Calculated properties

When ZrGeSi$_{2}$S$_{8}$ (space group I$\bar{4}$, #82) is calculated with MACE-MPA-0 (machine-learned potential), the volume of the conventional unit cell (24 atoms) is 472.9 Å³. When CsRbHg3Sn2S8 (space group P1) is calculated with r²SCAN, the volume of the unit cell (15 atoms) is 449.3 Å³ and the volume per atom is 29.95 Å³.